DFT results

Crystal  Symmetry  Case  Method  Result
β-Ga2O3  C2/m  Al on Ga's site next to S on O's site  PBE0  E_bind ((Al_Ga-S_O)^•• formed from Al_Ga^× + S_O^••, positive = bound) -0.11 eV; E_bind ((Al_Ga-S_O)^× formed from Al_Ga^× + S_O^×, positive = bound) -0.18 eV
CaRhRuO6  P-31c  -  DFT-r2SCAN  shortest Ru–O bond length 1.92 Å; shortest Rh–O bond length 1.95 Å; shortest Ca–O bond length 2.39 Å